According to r²SCAN, EuFe2As2 (I4/mmm) has a compliances at 0 K (S11 + S12) of 8.48 1/TPa, a compliances at 0 K (S13) of -4.48 1/TPa and a compliances at 0 K (S33) of 17.8 1/TPa.
At the r²SCAN level, PbGe2Si5 (Pmm2) (+2.4% [001] uniaxial strain) shows a mean transverse strain of -0.684 %.
At the r2SCAN+rVV10 level, AgVO3·H2O (Pnma) shows a computed band gap of 2.09 eV.
At the r2SCAN+U level, RhCrSbO6 (P42nm) shows a hole mass (in the ab plane) of 1.8 m_e and a hole mass (along c) of 4.9 m_e.
At the r²SCAN level, the (010) surface plane of Y4N2Te2Se (C2/m) (top layer Y4N2Te2Se, then Y4N2Te2Se) shows a filled surface states above valence top of 0.36 eV, an empty surface states below conduction bottom of 0.10 eV and a tensile surface stress averaged over directions of -0.1 N/m.
At the r2SCAN+rVV10 level, Y2BaTe4 (Pnma) shows an elastic constant (C44) of 27.7 GPa, an elastic constant (C55) of 18.0 GPa and an elastic constant (C66) of 22.8 GPa.
At the r2SCAN+rVV10 level, C20H11N3 (P-1) shows an electron mass (at 11° from [011]) of 1.0 m_e and an electron mass (at 4° from a) of 4.2 m_e.
At the r²SCAN level, Zn8Cu6Ge (R-3) shows a mean Bader charge (Cu) of -0.26 e, a mean Bader charge (Zn) of 0.21 e and a mean Bader charge (Ge) of -0.07 e.
At the r²SCAN level, the (110) surface plane of ordered Sr0.2Ca0.8S (C2/m) (11.4 Å slab) shows a surface electron affinity of 2.27 eV.
At the r2SCAN+rVV10 with HSE06 band edges level, a vacancy on the Te sublattice in Ga4HgSb4Te (R3m) (in the growth regime where the defect forms most readily) shows a formation energy with Fermi level at valence band top (charge +2) of 1.50 eV, a formation energy with Fermi level at valence band top (charge +1) of 1.60 eV, a formation energy with Fermi level at valence band top (charge 0) of 1.07 eV, a formation energy with Fermi level at valence band top (charge -1) of 1.27 eV and a formation energy with Fermi level at valence band top (charge -2) of 1.59 eV.
According to HSE, Zn3AsP (P21/m) has a computed band gap of 0.39 eV.
At the GGA-PBEsol level, CrB-type VB (Cmcm) (+1.2% biaxial strain in the (100) plane) shows a lowest optical phonon at the zone centre (negative if imaginary) of 285.0 cm⁻¹.